[DFT (r2SCAN)] La3Ir2Cu2Ge4 (Immm): 3d orbital population per Cu atom (occupied states) = 9.7, centre of gravity of the occupied Cu 3d states with respect to the Fermi energy = -3.39 eV, 4s orbital population per Ge atom (occupied states) = 1.4, centre of gravity of the occupied Ge 4s states with respect to the Fermi energy = -9.02 eV, 4p orbital population per Ge atom (occupied states) = 3.0, centre of gravity of the occupied Ge 4p states with respect to the Fermi energy = -3.08 eV
[DFT (r2SCAN)] Cu2Mg11O13 (C2/m): root-mean-square displacement of Cu along one axis at 298 K = 0.066 Å, root-mean-square displacement of Mg along one axis at 298 K = 0.065 Å, root-mean-square displacement of O along one axis at 298 K = 0.066 Å
[HSE06+D3] HgCdTe2 (P3_221): E_f = -0.30 eV atom⁻¹
[DFT (r2SCAN)] Ca6ON2F3 (C2/m): ∂E_g/∂p = 23.7 meV/GPa, calculated volume deformation potential of the band gap a_V = -1.62 eV, calculated slope of the minimum direct gap vs. ln(V/V_0) = 4.96 eV, normalized volume derivative of the magnetic moment, (V/M)(dM/dV) = -0.03, bulk modulus of elasticity = 68.4 GPa
[DFT (r2SCAN)] AgPtB (P-3m1), 4 + 4 superlattice: E_f = 0.30 eV atom⁻¹
[r2SCAN+rVV10] Rb2PdI2Cl2 (Pmm2): modulus of the chlorine nuclear quadrupole coupling e²Qq/h = 28.7 MHz, maximum chlorine nuclear quadrupole resonance (NQR) frequency = 14.4 MHz
[DFT (r2SCAN)] SrCu(SeO3)2 (C2/c), (201) facet, terminated by half a plane of Sr over SeO, from the bulk band edges: surface IP = 5.79 eV
[hybrid DFT (HSE06)] Zr2N2Te (P6_3/mmc), at a pressure of 15 GPa (remark: without LO-TO splitting): highest optical phonon frequency at Γ = 668 cm⁻¹
[DFT (r2SCAN)] Ca2Pt2Ga (C2/c), (001) facet, terminated by half a plane of Ga over Ca: surface energy per unit area = 1.11 J/m²
[DFT (r2SCAN)] Tl3HgZn2F9 (P-3m1): 6s orbital population per Tl atom (occupied states) = 1.9, thallium 6s band centre (filled states only, valence band top at zero) = -1.88 eV, 6p orbital population per Tl atom (occupied states) = 0.5, thallium 6p band centre (filled states only, valence band top at zero) = -3.05 eV, 5d orbital population per Hg atom (occupied states) = 9.9, mercury 5d band centre (filled states only, valence band top at zero) = -4.22 eV
[HSE06+SOC] Al0.0625Ga0.9375As0.5625Sb0.4375/Al0.3125Ga0.6875As0.25Sb0.75 heterojunction, pseudomorphic on InP(001): CBO (Al0.3125Ga0.6875As0.25Sb0.75 − Al0.0625Ga0.9375As0.5625Sb0.4375) = 0.469 eV, VBO (Al0.0625Ga0.9375As0.5625Sb0.4375 − Al0.3125Ga0.6875As0.25Sb0.75) = -0.162 eV, calculated band gap of Al0.0625Ga0.9375As0.5625Sb0.4375 = 0.764 eV, calculated band gap of Al0.3125Ga0.6875As0.25Sb0.75 = 1.070 eV
[DFT (r2SCAN)] TbMgNi (Cmcm): unscreened Drude plasma energy = 4.35 eV, minimum unscreened plasma energy over polarizations = 3.82 eV, first (lowest) plasmon energy = 12.54 eV, localised surface plasmon Q factor (−ε_1/ε_2) for 633 nm light = 0.46, solar absorptance at zero transmittance = 36 %, fraction of daylight transmitted by a 10-nm-thick film = 24 %
[DFT (r2SCAN)] Na2SrMg(PO4)2 (C2/c), (001) facet, terminated by half a plane of Sr over O: Δz of surface Sr (positive away from the slab center) = -0.23 Å
[DFT (r2SCAN)] ZrCo2Ga5 (I4/mmm): mean Zr Bader volume = 14.8 Å3, mean Co Bader volume = 12.3 Å3, mean Ga Bader volume = 15.2 Å3
[DFT (PBEsol)] In2CoNiSb2 (R3m): bulk elastic modulus = 102 GPa
[r2SCAN+rVV10] CuAu2GeTe4 (I-4): L* = 59, CIELAB a* = -1, CIELAB yellow-blue coordinate b* = -10, colour coordinate C* (CIELAB) = 10